Q: What does r2SCAN+U give for Ta2Mn4O9 (space group P-3c1, trigonal)?
A: The energy to create one oxygen vacancy on a crystal facet is 5.62 eV.